Calculated properties

r2SCAN meta-GGA predicts that Sc6In2CN (Fm-3m) has a unit-cell volume of 727.9 Å³ and a number of formula units Z of 4.
r2SCAN meta-GGA gives potassium lutetium sulfide (KLuS2) (No. 164) a unit cell volume (Z = 1) of 100.1 Å³.
r2SCAN+rVV10 predicts that thallium gallium telluride (TlGaTe2) (No. 140) has a cell volume V (16 atoms) of 489.9 Å³ and a volume per atom of 30.62 Å³.
DFT (PBEsol) predicts that YRu2AsP (No. 42) has a unit cell volume of 323.5 Å³ and a number of formula units Z of 4.
r2SCAN+D4 gives SiXe15N16H16O48F32 (No. 8) a cell volume V (Z = 2) of 3722 Å³.
r2SCAN meta-GGA gives Sr3Bi5O12 (No. 230) a unit-cell volume of 2760 Å³, a number of formula units Z of 8 and a volume per atom of 17.25 Å³.
AM05+U predicts that Na2NiSnTe4 (I-4) has a conventional cell volume (Z = 2) of 483.3 Å³.
r2SCAN meta-GGA gives HfCrAg (No. 129) a volume of the unit cell of 99.60 Å³, a number of atoms in the cell of 6 and a volume per atom of 16.60 Å³.
r2SCAN meta-GGA gives Ca2IrPdZn (Imm2) a volume of the conventional unit cell (Z = 2) of 206.7 Å³.
r2SCAN+rVV10 predicts that K3(PF6)2I (R-3c) has a unit cell volume (hexagonal axes) of 1776 Å³ and a number of atoms in the cell of 108.
r2SCAN+rVV10 gives CsTh2As2P (P3m1) a volume of the unit cell of 191.9 Å³, a number of atoms in the cell of 6 and a volume per atom of 31.99 Å³.
r2SCAN meta-GGA gives Cd2SSe (No. 166) a unit cell volume (hexagonal axes, 12 atoms) of 260.7 Å³.
r2SCAN meta-GGA predicts that PtCu2Zn (No. 123) has a cell volume V (Z = 1) of 51.48 Å³.
DFT (PBEsol) predicts that LiScAgAl (No. 119) has a unit cell volume (8 atoms) of 131.8 Å³ and a volume per atom of 16.48 Å³.
r2SCAN meta-GGA predicts that Y3PtGa3Ge2 (P-62m) has a unit cell volume of 178.6 Å³ and a number of atoms in the cell of 9.
r2SCAN+rVV10 gives C14H19NO5 (No. 2) a unit cell volume of 682.5 Å³, a number of atoms in the cell of 78 and a volume per atom of 8.750 Å³.
r2SCAN meta-GGA gives Gd2S3-type Sc2O3 (Pnma) a volume of the conventional unit cell (20 atoms) of 206.5 Å³.
DFT (PBEsol) gives TiAlN2 (No. 156) a cell volume V (4 atoms) of 45.07 Å³.
r2SCAN meta-GGA predicts that LaZnGa2 (No. 123) has a unit cell volume of 87.46 Å³ and a number of atoms in the cell of 4.
MACE-MPA-0 (machine-learned potential) gives GaAl2B2N5 (No. 8) a volume of the unit cell (Z = 2) of 175.0 Å³ and a volume per atom of 8.749 Å³.
r2SCAN meta-GGA predicts that Cs2BiInF6 (No. 225) has a unit cell volume of 913.2 Å³ and a number of atoms in the cell of 40.
r2SCAN+rVV10 gives HfRh3C (No. 221) a unit cell volume of 67.90 Å³ and a number of atoms in the cell of 5.
TM predicts that MgLaNi2As2 (P-3m1) has a unit cell volume (Z = 1) of 101.2 Å³ and a volume per atom of 16.87 Å³.
vdW-DF-cx predicts that Pb2GaVO6 (No. 123) has a cell volume (Z = 1) of 116.1 Å³.